Computed values

Rb3LiCd2F9 (P-3m1) by HSE06 => theoretical gap of one spin 6.95 eV
Rb3K(O2)3 (C2/c) by HSE06 => theoretical gap of one spin 4.81 eV
MnCl6F2 (C2/m) by HSE06 => theoretical gap of one spin 3.25 eV
CsSrMn2Cl8 (P-3) by HSE06 => theoretical gap of one spin 6.15 eV